Calculated properties

We ran HSEsol on SrAl2S4 (strontium thioaluminate) (I-4) and found that its conventional cell volume is 330.3 Å³ and its number of atoms in the cell is 14.